With HSE06 hybrid DFT, we obtain for a random alloy of AgInTe0.5Se1.5 [I-42d] a computed gap bowing of 0.28 eV.